Computed values

With DFT (r2SCAN), we obtain for tetragonal CuMg2GaS4 [I-42m, no. 121] a unit cell volume (Z = 2) of 329.6 Å³.

Calculations on cubic BeGaB [F-43m, no. 216] with HISS yield a unit cell volume of 121.7 Å³, a number of atoms in the cell of 12 and a volume per atom of 10.14 Å³.

With r2SCAN+D3(BJ)-ATM, we obtain for Fr2Ga2Sb2O [C2/m] a unit cell volume (Z = 2) of 439.5 Å³.

With DFT (r2SCAN), we obtain for orthorhombic Ni3PtTiSi3 [Cmm2, no. 35] a unit cell volume of 200.5 Å³ and a number of atoms in the cell of 16.

With DFT (r2SCAN), we obtain for Pt2Bi3Sb [P21] a unit cell volume (12 atoms) of 301.3 Å³ and a volume per atom of 25.11 Å³.

With CHGNet 0.3.0 (machine-learned potential), we obtain for tetragonal Sr2NiWO6 [I4/m, no. 87] a unit cell volume of 256.0 Å³ and a number of formula units Z of 2.

Calculations on VMo3SSe7 [P3m1] with rVV10 yield a unit cell volume (12 atoms) of 250.6 Å³.

With DFT (r2SCAN), we obtain for tetragonal Ta4MoC4 [I4/m, no. 87] a unit cell volume (Z = 2) of 214.2 Å³.

With LDA+U, we obtain for α-quartz GeO2 [P3221] a unit cell volume of 111.5 Å³, a number of formula units Z of 3 and a volume per atom of 12.39 Å³.

Calculations on damiaoite (PtIn2) with DFT-PBE yield a unit cell volume of 275.3 Å³ and a number of atoms in the cell of 12.

With DFT (r2SCAN), we obtain for rhombohedral Rb2Ca(CO3)2 [R-3m, no. 166] a unit cell volume (hexagonal axes, 33 atoms) of 483.8 Å³.

Calculations on orthorhombic Mg5PdSn12O30 [Amm2, no. 38] with hybrid DFT (HSE06) yield a unit cell volume (Z = 2) of 1254 Å³ and a volume per atom of 13.06 Å³.

With PBE+D3, we obtain for orthorhombic Sr2SnS3F2 [Pnma, no. 62] a unit cell volume of 662.7 Å³ and a number of formula units Z of 4.

With DFT (r2SCAN), we obtain for hexagonal Zr2Ni17 [P6_3/mmc, no. 194] a unit cell volume of 445.4 Å³ and a number of formula units Z of 2.

With DFT-PBE, we obtain for Ge3Si [P-6m2] a unit cell volume of 184.5 Å³ and a number of formula units Z of 2.

With PET-OMat-S+D3(BJ) (machine-learned potential), we obtain for triclinic HfTiZr2O8 [P-1, no. 2] a unit cell volume of 146.1 Å³, a number of formula units Z of 1 and a volume per atom of 12.18 Å³.

Calculations on orthorhombic Mg2LuB6 [Cmmm, no. 65] with DFT-PBEsol yield a unit cell volume of 179.7 Å³, a number of atoms in the cell of 18 and a volume per atom of 9.983 Å³.

With MACE-MPA-0 (machine-learned potential), we obtain for Co4Pd3Pt [I4/mmm] a unit cell volume of 214.9 Å³ and a number of atoms in the cell of 16.

Calculations on orthorhombic W3MoSi8 [Cmmm, no. 65] with PET-MAD-S 1.6 (machine-learned potential) yield a unit cell volume of 319.5 Å³ and a number of atoms in the cell of 24.

With DFT (r2SCAN), we obtain for orthorhombic V2SiO4 [Pmma, no. 51] a unit cell volume (70 atoms) of 697.2 Å³.

With r2SCAN+rVV10, we obtain for triclinic AsTeSe2 [P1, no. 1] a unit cell volume (8 atoms) of 261.4 Å³ and a volume per atom of 32.67 Å³.

With DFT (LDA), we obtain for tetragonal BaGa3Al4 [P4/mmm, no. 123] a unit cell volume of 162.5 Å³ and a number of atoms in the cell of 8.

Calculations on tetragonal Cs3Ag2Br [P4/mmm, no. 123] with hybrid DFT (HSE06) yield a unit cell volume of 272.9 Å³, a number of formula units Z of 1 and a volume per atom of 45.48 Å³.

Calculations on rhombohedral MoAsF [R3m, no. 160] with DFT (LDA) yield a unit cell volume (hexagonal axes, 9 atoms) of 140.3 Å³.

Calculations on Cr3Si-type Mo3Pt with MEAM (force field) yield a unit cell volume of 117.0 Å³ and a number of atoms in the cell of 8.

Calculations on cubic Cu6InO8Cl [Fm-3m, no. 225] with DFT (r2SCAN) yield a unit cell volume (64 atoms) of 753.3 Å³ and a volume per atom of 11.77 Å³.

Calculations on monoclinic MnRh2Ni6 [C2/m, no. 12] with DFT (r2SCAN) (remark: doubtful) yield a unit cell volume (18 atoms) of 210.8 Å³ and a volume per atom of 11.71 Å³.

With DFT-PBE, we obtain for L12-ordered Au3Cu a unit cell volume of 66.18 Å³, a number of formula units Z of 1 and a volume per atom of 16.55 Å³.

With r2SCAN+rVV10, we obtain for monoclinic C14H24Si2 [C2/m, no. 12] a unit cell volume of 758.7 Å³ and a number of formula units Z of 2.

Calculations on vacancy-ordered double perovskite Rb2TeBr6 with DFT-PBE yield a unit cell volume of 1366 Å³ and a number of atoms in the cell of 36.

With DFT (r2SCAN), we obtain for monoclinic Zr2Ni3Zn9 [C2/c, no. 15] a unit cell volume of 799.1 Å³ and a number of atoms in the cell of 56.

With DFT (LDA), we obtain for tetragonal K2CaH4 [I4/mmm, no. 139] a unit cell volume of 252.3 Å³ and a number of formula units Z of 2.